Calculated properties

| Compound | Symmetry | Functional | α_a (300 K) [ppm/K] | b-axis CTE at room temperature [ppm/K] | Linear thermal expansion coefficient along the c axis at room temperature [ppm/K] |
|---|---|---|---|---|---|
| BaCu2O3 | Cmmm | DFT-r2SCAN | 12.2 | -0.7 | 23.0 |
| Mn2Ge | P63/mmc | DFT-r2SCAN | 14.7 | 14.7 | 24.0 |